DFT results

ScBiO4 in Cmmm by r2SCAN + spin-orbit coupling (remark: The undoped crystal's own electrons and holes change the coefficient by 10 μV/K or more up to 10¹⁹ per cm³ at 900 K, and the second set's often at heavier doping and lower temperature too. Those values, of which some even have their sign reversed, hang on the gap, and on giving electrons and holes the same relaxation time. r2SCAN usually makes a gap too narrow. HSE06 gives these bands a gap of 1.80 eV) → σ/τ (undoped, 600 K) 0.0024 ×10¹⁸ per Ω m s, σ/τ (undoped, 900 K) 0.055 ×10¹⁸ per Ω m s
MgSb2Se4 in C2/m by HSE06 + spin-orbit coupling → intrinsic conductivity per unit relaxation time (σ/τ) along the best-conducting principal axis at T = 600 K 4.8e-05 ×10¹⁸ per Ω m s, intrinsic conductivity per unit relaxation time (σ/τ) along the best-conducting principal axis at T = 900 K 0.0048 ×10¹⁸ per Ω m s, electrical conductivity divided by relaxation time (undoped, second-best conducting axis, 600 K) 3.9e-05 ×10¹⁸ per Ω m s, electrical conductivity divided by relaxation time (undoped, second-best conducting axis, 900 K) 0.0033 ×10¹⁸ per Ω m s, electrical conductivity divided by relaxation time (undoped, third-best conducting axis, 600 K) 1.8e-05 ×10¹⁸ per Ω m s, electrical conductivity divided by relaxation time (undoped, third-best conducting axis, 900 K) 0.0016 ×10¹⁸ per Ω m s
AuGe2S2 in C2/m by HSE06 + spin-orbit coupling → electrical conductivity divided by relaxation time (undoped, third-best conducting axis, 300 K) 12 ×10¹⁸ per Ω m s, electrical conductivity divided by relaxation time (undoped, third-best conducting axis, 600 K) 10 ×10¹⁸ per Ω m s, electrical conductivity divided by relaxation time (undoped, third-best conducting axis, 900 K) 9.7 ×10¹⁸ per Ω m s
ZnCaBaTe3 in Cmcm by r2SCAN + spin-orbit coupling → undoped conductivity σ along lattice vector a divided by scattering time τ at 900 K 0.0011 ×10¹⁸ per Ω m s, b-axis electrical conductivity per relaxation time σ/τ of the undoped material at 900 K 0.00040 ×10¹⁸ per Ω m s, undoped electrical conductivity over relaxation time along the c axis at 900 K 0.00039 ×10¹⁸ per Ω m s
NdLi3Sb2 in P-3m1 by r2SCAN + spin-orbit coupling (remark: The undoped crystal's own electrons and holes change the coefficient by 10 μV/K or more up to 10¹⁹ per cm³ at 300 K, up to 10²⁰ at 600 K and up to 10²⁰ at 900 K, and the second set's often at heavier doping and lower temperature too. Those values, of which some even have their sign reversed, hang on the overlap, and on giving electrons and holes the same relaxation time. r2SCAN can close a real gap. In the DFT code and without spin-orbit coupling, HSE06 gives these bands a gap of 0.07 eV) → σ/τ (undoped, 300 K) 7.1 ×10¹⁸ per Ω m s, σ/τ (undoped, 600 K) 10 ×10¹⁸ per Ω m s, σ/τ (undoped, 900 K) 14 ×10¹⁸ per Ω m s
InKTe2 in I4/mcm by r2SCAN + spin-orbit coupling (remark: The undoped crystal's own electrons and holes change the coefficient by 10 μV/K or more up to 10¹⁸ per cm³ at 900 K, and the second set's often at heavier doping and lower temperature too. Those values hang on the gap, and on giving electrons and holes the same relaxation time. r2SCAN usually makes a gap too narrow. HSE06 gives these bands a gap of 1.58 eV) → σ/τ (undoped, 900 K) 0.0048 ×10¹⁸ per Ω m s
Sn2AuAs3 in Cc by r2SCAN + spin-orbit coupling (remark: The undoped crystal's own electrons and holes change the coefficient by 10 μV/K or more up to 10²⁰ per cm³ at 300 K, up to 10²⁰ at 600 K and up to 10²¹ at 900 K, and the second set's often at heavier doping and lower temperature too. Those values, of which some even have their sign reversed, hang on the overlap, and on giving electrons and holes the same relaxation time. r2SCAN can close a real gap. HSE06 gives these bands no gap) → σ/τ (undoped, 300 K) 33 ×10¹⁸ per Ω m s, σ/τ (undoped, 600 K) 37 ×10¹⁸ per Ω m s, σ/τ (undoped, 900 K) 44 ×10¹⁸ per Ω m s
K2Ag4S3 in C2/m by r2SCAN + spin-orbit coupling (remark: The undoped crystal's own electrons and holes change the coefficient by 10 μV/K or more up to 10¹⁹ per cm³ at 600 K and up to 10¹⁹ at 900 K, and the second set's often at heavier doping and lower temperature too. Those values hang on the gap, and on giving electrons and holes the same relaxation time. r2SCAN usually makes a gap too narrow. HSE06 gives these bands a gap of 0.88 eV) → intrinsic conductivity per unit relaxation time (σ/τ) along the best-conducting principal axis at T = 300 K 0.0021 ×10¹⁸ per Ω m s, intrinsic conductivity per unit relaxation time (σ/τ) along the best-conducting principal axis at T = 600 K 0.19 ×10¹⁸ per Ω m s, intrinsic conductivity per unit relaxation time (σ/τ) along the best-conducting principal axis at T = 900 K 1.1 ×10¹⁸ per Ω m s, electrical conductivity divided by relaxation time (undoped, second-best conducting axis, 300 K) 0.00071 ×10¹⁸ per Ω m s, electrical conductivity divided by relaxation time (undoped, second-best conducting axis, 600 K) 0.073 ×10¹⁸ per Ω m s, electrical conductivity divided by relaxation time (undoped, second-best conducting axis, 900 K) 0.41 ×10¹⁸ per Ω m s
Nb2BaO4 in Pbcm by r2SCAN + spin-orbit coupling (remark: The undoped crystal's own electrons and holes change the coefficient by 10 μV/K or more up to 10¹⁸ per cm³ at 900 K, and the second set's often at heavier doping and lower temperature too. Those values hang on the gap, and on giving electrons and holes the same relaxation time. r2SCAN usually makes a gap too narrow) → undoped conductivity σ along lattice vector a divided by scattering time τ at 600 K 0.00087 ×10¹⁸ per Ω m s, undoped conductivity σ along lattice vector a divided by scattering time τ at 900 K 0.033 ×10¹⁸ per Ω m s, b-axis electrical conductivity per relaxation time σ/τ of the undoped material at 600 K 0.00065 ×10¹⁸ per Ω m s, b-axis electrical conductivity per relaxation time σ/τ of the undoped material at 900 K 0.022 ×10¹⁸ per Ω m s, undoped electrical conductivity over relaxation time along the c axis at 600 K 0.00078 ×10¹⁸ per Ω m s, undoped electrical conductivity over relaxation time along the c axis at 900 K 0.029 ×10¹⁸ per Ω m s
RhNbSi in Pnma by r2SCAN + spin-orbit coupling (remark: The undoped crystal's own electrons and holes change the coefficient by 10 μV/K or more up to 10²¹ per cm³ at 300 K, up to 10²¹ at 600 K and up to 10²¹ at 900 K, and the second set's often at heavier doping and lower temperature too. Those values hang on the overlap, and on giving electrons and holes the same relaxation time. HSE06 gives these bands no gap) → undoped conductivity σ along lattice vector a divided by scattering time τ at 300 K 52 ×10¹⁸ per Ω m s, undoped conductivity σ along lattice vector a divided by scattering time τ at 600 K 54 ×10¹⁸ per Ω m s, undoped conductivity σ along lattice vector a divided by scattering time τ at 900 K 57 ×10¹⁸ per Ω m s, b-axis electrical conductivity per relaxation time σ/τ of the undoped material at 300 K 73 ×10¹⁸ per Ω m s, b-axis electrical conductivity per relaxation time σ/τ of the undoped material at 600 K 76 ×10¹⁸ per Ω m s, b-axis electrical conductivity per relaxation time σ/τ of the undoped material at 900 K 82 ×10¹⁸ per Ω m s
Cu2InAlTe4 in I-42m by r2SCAN + spin-orbit coupling (remark: The undoped crystal's own electrons and holes change the coefficient by 10 μV/K or more up to 10¹⁸ per cm³ at 600 K and up to 10¹⁹ at 900 K, and the second set's often at heavier doping and lower temperature too. Those values, of which some even have their sign reversed, hang on the gap, and on giving electrons and holes the same relaxation time. r2SCAN usually makes a gap too narrow. HSE06 gives these bands a gap of 1.00 eV) → undoped conductivity σ along lattice vector a divided by scattering time τ at 300 K 0.00010 ×10¹⁸ per Ω m s, undoped conductivity σ along lattice vector a divided by scattering time τ at 600 K 0.041 ×10¹⁸ per Ω m s, undoped conductivity σ along lattice vector a divided by scattering time τ at 900 K 0.40 ×10¹⁸ per Ω m s, undoped electrical conductivity over relaxation time along the c axis at 300 K 8e-05 ×10¹⁸ per Ω m s, undoped electrical conductivity over relaxation time along the c axis at 600 K 0.031 ×10¹⁸ per Ω m s, undoped electrical conductivity over relaxation time along the c axis at 900 K 0.28 ×10¹⁸ per Ω m s
YMgInS4 in Imma by HSE06 + spin-orbit coupling → undoped conductivity σ along lattice vector a divided by scattering time τ at 900 K 0.00018 ×10¹⁸ per Ω m s, b-axis electrical conductivity per relaxation time σ/τ of the undoped material at 900 K 0.00016 ×10¹⁸ per Ω m s, undoped electrical conductivity over relaxation time along the c axis at 900 K 0.00017 ×10¹⁸ per Ω m s
CdO in P3m1 by r2SCAN + spin-orbit coupling (remark: The undoped crystal's own electrons and holes change the coefficient by 10 μV/K or more up to 10¹⁹ per cm³ at 300 K, up to 10²⁰ at 600 K and up to 10²⁰ at 900 K, and the second set's often at heavier doping and lower temperature too. Those values, of which some even have their sign reversed, hang on the gap, and on giving electrons and holes the same relaxation time. r2SCAN usually makes a gap too narrow) → undoped conductivity σ along lattice vector a divided by scattering time τ at 300 K 0.23 ×10¹⁸ per Ω m s, undoped conductivity σ along lattice vector a divided by scattering time τ at 600 K 1.2 ×10¹⁸ per Ω m s, undoped conductivity σ along lattice vector a divided by scattering time τ at 900 K 2.8 ×10¹⁸ per Ω m s, undoped electrical conductivity over relaxation time along the c axis at 300 K 0.17 ×10¹⁸ per Ω m s, undoped electrical conductivity over relaxation time along the c axis at 600 K 1.0 ×10¹⁸ per Ω m s, undoped electrical conductivity over relaxation time along the c axis at 900 K 2.2 ×10¹⁸ per Ω m s
Ba2SiP2 in P2_1/c by r2SCAN + spin-orbit coupling (remark: The undoped crystal's own electrons and holes change the coefficient by 10 μV/K or more up to 10¹⁸ per cm³ at 600 K and up to 10¹⁹ at 900 K, and the second set's often at heavier doping and lower temperature too. Those values, of which some even have their sign reversed, hang on the gap, and on giving electrons and holes the same relaxation time. r2SCAN usually makes a gap too narrow. HSE06 gives these bands a gap of 0.80 eV) → intrinsic conductivity per unit relaxation time (σ/τ) along the best-conducting principal axis at T = 300 K 5.2e-05 ×10¹⁸ per Ω m s, intrinsic conductivity per unit relaxation time (σ/τ) along the best-conducting principal axis at T = 600 K 0.031 ×10¹⁸ per Ω m s, intrinsic conductivity per unit relaxation time (σ/τ) along the best-conducting principal axis at T = 900 K 0.36 ×10¹⁸ per Ω m s, electrical conductivity divided by relaxation time (undoped, second-best conducting axis, 300 K) 3.6e-05 ×10¹⁸ per Ω m s, electrical conductivity divided by relaxation time (undoped, second-best conducting axis, 600 K) 0.020 ×10¹⁸ per Ω m s, electrical conductivity divided by relaxation time (undoped, second-best conducting axis, 900 K) 0.20 ×10¹⁸ per Ω m s
Cd2As3I in C2/c by HSE06 + spin-orbit coupling → σ/τ (undoped, 900 K) 0.0012 ×10¹⁸ per Ω m s
CuBiLa2S5 in Pnma by HSE06 + spin-orbit coupling → σ/τ (undoped, 900 K) 0.00040 ×10¹⁸ per Ω m s
SnTeSe4 in P2/m by HSE06 + spin-orbit coupling → intrinsic conductivity per unit relaxation time (σ/τ) along the best-conducting principal axis at T = 300 K 0.041 ×10¹⁸ per Ω m s, intrinsic conductivity per unit relaxation time (σ/τ) along the best-conducting principal axis at T = 600 K 0.89 ×10¹⁸ per Ω m s, intrinsic conductivity per unit relaxation time (σ/τ) along the best-conducting principal axis at T = 900 K 3.1 ×10¹⁸ per Ω m s, electrical conductivity divided by relaxation time (undoped, second-best conducting axis, 300 K) 0.028 ×10¹⁸ per Ω m s, electrical conductivity divided by relaxation time (undoped, second-best conducting axis, 600 K) 0.74 ×10¹⁸ per Ω m s, electrical conductivity divided by relaxation time (undoped, second-best conducting axis, 900 K) 2.7 ×10¹⁸ per Ω m s
BaCa2Te3 in P-3m1 by HSE06 + spin-orbit coupling → undoped conductivity σ along lattice vector a divided by scattering time τ at 900 K 7.4e-05 ×10¹⁸ per Ω m s, undoped electrical conductivity over relaxation time along the c axis at 900 K 7.3e-05 ×10¹⁸ per Ω m s
Ca3AsBr3 in Pm-3m by r2SCAN + spin-orbit coupling → σ/τ (undoped, 900 K) 6.3e-05 ×10¹⁸ per Ω m s
LiBeAs in P4/nmm by r2SCAN + spin-orbit coupling → σ/τ (undoped, 900 K) 0.0023 ×10¹⁸ per Ω m s
Zn5Te4S in Imm2 by r2SCAN + spin-orbit coupling → undoped conductivity σ along lattice vector a divided by scattering time τ at 900 K 0.0011 ×10¹⁸ per Ω m s, b-axis electrical conductivity per relaxation time σ/τ of the undoped material at 900 K 0.00052 ×10¹⁸ per Ω m s, undoped electrical conductivity over relaxation time along the c axis at 900 K 0.00073 ×10¹⁸ per Ω m s
AgLaOTe in P4/nmm by r2SCAN + spin-orbit coupling → σ/τ (undoped, 900 K) 0.00017 ×10¹⁸ per Ω m s
Pt2ZrMgSb2 in I-42d by HSE06 + spin-orbit coupling → σ/τ (undoped, 300 K) 8.9e-05 ×10¹⁸ per Ω m s, σ/τ (undoped, 600 K) 0.021 ×10¹⁸ per Ω m s, σ/τ (undoped, 900 K) 0.18 ×10¹⁸ per Ω m s
beta-PbO2 in P42/mnm by HSE06 + spin-orbit coupling → σ/τ (undoped, 300 K) 0.76 ×10¹⁸ per Ω m s, σ/τ (undoped, 600 K) 3.2 ×10¹⁸ per Ω m s, σ/τ (undoped, 900 K) 6.5 ×10¹⁸ per Ω m s
Cu2ZrTe2Se in C2/m by HSE06 + spin-orbit coupling → intrinsic conductivity per unit relaxation time (σ/τ) along the best-conducting principal axis at T = 300 K 3.5e-05 ×10¹⁸ per Ω m s, intrinsic conductivity per unit relaxation time (σ/τ) along the best-conducting principal axis at T = 600 K 0.030 ×10¹⁸ per Ω m s, intrinsic conductivity per unit relaxation time (σ/τ) along the best-conducting principal axis at T = 900 K 0.35 ×10¹⁸ per Ω m s, electrical conductivity divided by relaxation time (undoped, second-best conducting axis, 300 K) 9.6e-06 ×10¹⁸ per Ω m s, electrical conductivity divided by relaxation time (undoped, second-best conducting axis, 600 K) 0.0084 ×10¹⁸ per Ω m s, electrical conductivity divided by relaxation time (undoped, second-best conducting axis, 900 K) 0.10 ×10¹⁸ per Ω m s
MgLi2Si in P-43m by r2SCAN + spin-orbit coupling (remark: The undoped crystal's own electrons and holes change the coefficient by 10 μV/K or more up to 10¹⁹ per cm³ at 600 K and up to 10²⁰ at 900 K, and the second set's often at heavier doping and lower temperature too. Those values hang on the gap, and on giving electrons and holes the same relaxation time. r2SCAN usually makes a gap too narrow. HSE06 gives these bands a gap of 0.49 eV) → σ/τ (undoped, 300 K) 0.0087 ×10¹⁸ per Ω m s, σ/τ (undoped, 600 K) 0.67 ×10¹⁸ per Ω m s, σ/τ (undoped, 900 K) 3.4 ×10¹⁸ per Ω m s
AuCoS2 in P6_3/mmc by HSE06 + spin-orbit coupling → undoped conductivity σ along lattice vector a divided by scattering time τ at 600 K 8.7e-05 ×10¹⁸ per Ω m s, undoped conductivity σ along lattice vector a divided by scattering time τ at 900 K 0.0075 ×10¹⁸ per Ω m s, undoped electrical conductivity over relaxation time along the c axis at 600 K 0.00015 ×10¹⁸ per Ω m s, undoped electrical conductivity over relaxation time along the c axis at 900 K 0.013 ×10¹⁸ per Ω m s
PtCaSi3 in I4mm by r2SCAN + spin-orbit coupling (remark: The undoped crystal's own electrons and holes change the coefficient by 10 μV/K or more up to 10²¹ per cm³ at 300 K, up to 10²¹ at 600 K and up to 10²¹ at 900 K, and the second set's often at heavier doping and lower temperature too. Those values, of which some even have their sign reversed, hang on the overlap, and on giving electrons and holes the same relaxation time) → σ/τ (undoped, 300 K) 420 ×10¹⁸ per Ω m s, σ/τ (undoped, 600 K) 420 ×10¹⁸ per Ω m s, σ/τ (undoped, 900 K) 420 ×10¹⁸ per Ω m s
HfTi2N4 in Cmcm by r2SCAN + spin-orbit coupling (remark: The undoped crystal's own electrons and holes change the coefficient by 10 μV/K or more up to 10²¹ per cm³ at 300 K, up to 10²¹ at 600 K and up to 10²¹ at 900 K, and the second set's often at heavier doping and lower temperature too. Those values hang on the overlap, and on giving electrons and holes the same relaxation time. r2SCAN can close a real gap. HSE06 gives these bands no gap) → undoped conductivity σ along lattice vector a divided by scattering time τ at 300 K 27 ×10¹⁸ per Ω m s, undoped conductivity σ along lattice vector a divided by scattering time τ at 600 K 29 ×10¹⁸ per Ω m s, undoped conductivity σ along lattice vector a divided by scattering time τ at 900 K 34 ×10¹⁸ per Ω m s, b-axis electrical conductivity per relaxation time σ/τ of the undoped material at 300 K 19 ×10¹⁸ per Ω m s, b-axis electrical conductivity per relaxation time σ/τ of the undoped material at 600 K 20 ×10¹⁸ per Ω m s, b-axis electrical conductivity per relaxation time σ/τ of the undoped material at 900 K 22 ×10¹⁸ per Ω m s
PtCr2O8 in C2/m by r2SCAN + spin-orbit coupling (remark: The undoped crystal's own electrons and holes change the coefficient by 10 μV/K or more up to 10¹⁹ per cm³ at 900 K, and the second set's often at heavier doping and lower temperature too. Those values, of which some even have their sign reversed, hang on the gap, and on giving electrons and holes the same relaxation time. r2SCAN usually makes a gap too narrow. HSE06 gives these bands a gap of 2.12 eV) → intrinsic conductivity per unit relaxation time (σ/τ) along the best-conducting principal axis at T = 600 K 0.0019 ×10¹⁸ per Ω m s, intrinsic conductivity per unit relaxation time (σ/τ) along the best-conducting principal axis at T = 900 K 0.076 ×10¹⁸ per Ω m s, electrical conductivity divided by relaxation time (undoped, second-best conducting axis, 600 K) 0.00072 ×10¹⁸ per Ω m s, electrical conductivity divided by relaxation time (undoped, second-best conducting axis, 900 K) 0.027 ×10¹⁸ per Ω m s, electrical conductivity divided by relaxation time (undoped, third-best conducting axis, 600 K) 0.00034 ×10¹⁸ per Ω m s, electrical conductivity divided by relaxation time (undoped, third-best conducting axis, 900 K) 0.011 ×10¹⁸ per Ω m s
TaS5 in P2_1/m by r2SCAN + spin-orbit coupling (remark: The undoped crystal's own electrons and holes change the coefficient by 10 μV/K or more up to 10²¹ per cm³ at 300 K, up to 10²¹ at 600 K and up to 10²¹ at 900 K, and the second set's often at heavier doping and lower temperature too. Those values, of which some even have their sign reversed, hang on the overlap, and on giving electrons and holes the same relaxation time. r2SCAN can close a real gap. HSE06 gives these bands no gap) → intrinsic conductivity per unit relaxation time (σ/τ) along the best-conducting principal axis at T = 300 K 360 ×10¹⁸ per Ω m s, intrinsic conductivity per unit relaxation time (σ/τ) along the best-conducting principal axis at T = 600 K 360 ×10¹⁸ per Ω m s, intrinsic conductivity per unit relaxation time (σ/τ) along the best-conducting principal axis at T = 900 K 350 ×10¹⁸ per Ω m s, electrical conductivity divided by relaxation time (undoped, second-best conducting axis, 300 K) 52 ×10¹⁸ per Ω m s, electrical conductivity divided by relaxation time (undoped, second-best conducting axis, 600 K) 54 ×10¹⁸ per Ω m s, electrical conductivity divided by relaxation time (undoped, second-best conducting axis, 900 K) 56 ×10¹⁸ per Ω m s
BaGe in Cmcm by HSE06 + spin-orbit coupling → undoped conductivity σ along lattice vector a divided by scattering time τ at 300 K 72 ×10¹⁸ per Ω m s, undoped conductivity σ along lattice vector a divided by scattering time τ at 600 K 72 ×10¹⁸ per Ω m s, undoped conductivity σ along lattice vector a divided by scattering time τ at 900 K 75 ×10¹⁸ per Ω m s, b-axis electrical conductivity per relaxation time σ/τ of the undoped material at 300 K 16 ×10¹⁸ per Ω m s, b-axis electrical conductivity per relaxation time σ/τ of the undoped material at 600 K 17 ×10¹⁸ per Ω m s, b-axis electrical conductivity per relaxation time σ/τ of the undoped material at 900 K 18 ×10¹⁸ per Ω m s